Calculated properties

At the r2SCAN meta-GGA level, Ca2MgPd3As4 (space group P-4m2) shows a real part of the dielectric function at 633 nm of -1.0 and an imaginary dielectric function ε_2(633 nm) of 6.0.
At the HSE12s level, the (110) surface of WPd2Ag (space group P4/mmm) (5.9 Å film) shows a work function of 4.46 eV.
At the r2SCAN with HSE06 band edges level, a substitutional Cl impurity at the O site in majindeite (Mg2Mo3O8) (site 2a at 0 0 0.05, in the growth that favours it most) shows a defect formation energy at the valence band maximum (q = +1) of -0.53 eV, a defect formation energy at the valence band maximum (q = 0) of 1.50 eV and a defect formation energy at the valence band maximum (q = -1) of 4.47 eV.
At the r2SCAN+rVV10 level, amorphous As39Te61 (remark: a learned potential made the glass; this method failed its lab check; its conductivities tend to be low) shows a κ_AF(300 K) of 0.139 W/m·K and a thermal diffusivity at 300 K of 0.113 mm²/s.
At the r2SCAN meta-GGA level, CrNiRh6 (space group P4/mmm) shows a magnitude of the Ni quadrupole coupling constant of 0.751 MHz and a highest Ni NQR frequency of 0.375 MHz.
According to r2SCAN+rVV10, Rb2Ag2ZrSe3S (space group P1) has a mean net atomic charge of Rb from Bader analysis of 0.82 e, a mean net atomic charge of Ag from Bader analysis of 0.21 e, a mean net atomic charge of Zr from Bader analysis of 1.88 e, a mean net atomic charge of Se from Bader analysis of -0.97 e and a mean net atomic charge of S from Bader analysis of -1.04 e.
At the r2SCAN meta-GGA level, Zr5Si (space group Cmmm) shows a DOS at E_F of 1.37 per eV per atom.
At the DFT (PBEsol) level, Ti2NbCo6Ni3 (space group R3m) shows an elastic constant C33 of 442.3 GPa, an elastic constant C44 of 105.4 GPa, a ν_VRH of 0.288, a polycrystalline longitudinal sound velocity of 6.688 km s⁻¹, a transverse wave speed c_T in a polycrystalline solid of 3.647 km s⁻¹ and a Debye temperature from elastic constants of 539.8 K.